Calculated properties

* rhombohedral LuSe (space group R3m): r2SCAN net magnetic moment 0.00 μB per formula unit
* LiMnSi (space group P4/nmm): r2SCAN (remark: the magnetic order is undecided) net moment per formula unit 0.00 μB
* tetragonal FePd₃ (space group I4/mmm): HSE06 net magnetic moment 4.23 μB per formula unit
* orthorhombic P₂Sc₃ (space group Pnma): r2SCAN total magnetic moment 0.86 μB/formula unit
* MnClF (space group Pmmn): r²SCAN+rVV10 net moment 0.00 μB/formula unit
* rhombohedral Cs₃PS₃ (space group R3m): r²SCAN+rVV10 net magnetic moment 0.00 μB per formula unit
* orthorhombic Ag₂CoF₇In (space group Imma): r2SCAN (remark: another spin order may be lower) net magnetic moment 3.00 μB per formula unit
* trigonal AgCu₄Ni (space group P-3m1): HISS (remark: another spin order may be lower) total spin moment 0.99 μB/formula unit
* ScTiCu (space group P-62m): r²SCAN+rVV10 (remark: another spin order may be lower) magnetic moment 1.08 μB/formula unit
* triclinic Ba₂F₂₀VZr₃ (space group P1): r2SCAN (remark: the magnetic order is undecided) net magnetic moment 1.00 μB per formula unit
* CdWF6 (space group C2/m): r²SCAN+U+rVV10 total spin moment 2.0 μB/formula unit
* trigonal F₆GaKNi (space group P312): r²SCAN+U (remark: the magnetic order is undecided) total magnetic moment per formula unit 2.00 μB